Simulation summary

Formula & Symmetry & Functional & Remark & Result \\
\hline
BNH$_2$ & Amm2, No. 38 & HSE06+D3 & - & conventional cell volume (Z = 2) 72.56 Å³; volume per atom 9.070 Å³ \\
fluorite-type Sn$_2$Pt & - & PBE & - & conventional cell volume (12 atoms) 280.3 Å³; volume per atom 23.36 Å³ \\
RbClF6 & R-3m & TM & - & unit cell volume (hexagonal axes, Z = 3) 357.0 Å³; volume per atom 14.87 Å³ \\
YIn(BO3)2 & R-3 & r²SCAN & - & unit cell volume (hexagonal axes, Z = 3) 335.4 Å³ \\
BiFePbSrO$_6$ & F$\bar{4}$3m, No. 216 & OFR2 & not the ground state & unit cell volume (40 atoms) 539.0 Å³ \\
CdI2-type VCl$_2$ & P$\bar{3}$m1, No. 164 & r²SCAN & - & conventional cell volume (Z = 1) 67.77 Å³ \\
AlY$_3$Mg$_2$ & P$\bar{3}$m1, No. 164 & r²SCAN & - & unit cell volume (Z = 1) 155.7 Å³ \\
Mg$_2$SrAsP & Cmmm, No. 65 & PBEsol & - & conventional cell volume (Z = 4) 458.9 Å³ \\
Cu$_3$CaSi$_3$GeO$_{12}$ & R$\bar{3}$, No. 148 & r²SCAN+rVV10 & - & unit cell volume (hexagonal axes, 60 atoms) 513.2 Å³; volume per atom 8.553 Å³ \\
InBN$_2$ & P$\bar{6}$m2, No. 187 & LDA & - & unit cell volume (Z = 1) 56.65 Å³ \\
BaTiSe3 & P3m1 & optB88-vdW & - & cell volume V (5 atoms) 137.7 Å³; volume per atom 27.55 Å³ \\
ZnCl$_2$ & P$\bar{3}$m1, No. 164 & LDA & - & conventional cell volume (Z = 1) 59.09 Å³; volume per atom 19.70 Å³ \\
C3H14F2N2O13S2U2 & P21 & r²SCAN+rVV10 & - & cell volume V (Z = 2) 773.7 Å³ \\
BiHg$_2$K$_2$Sb & P$\bar{6}$m2, No. 187 & PBE+D3 & doubtful: it relaxed to a cell whose proportions differ from the given one's by over 8% & unit cell volume 202.2 Å³; number of atoms in the cell 6; volume per atom 33.70 Å³ \\
IrSr$_3$Ba & Pmn2$_1$, No. 31 & r²SCAN+rVV10 & - & unit-cell volume 451.6 Å³; number of atoms in the cell 10; volume per atom 45.16 Å³ \\
Mn$_4$As$_2$S & Pmmn, No. 59 & r²SCAN & - & cell volume V (Z = 2) 290.1 Å³; volume per atom 20.72 Å³ \\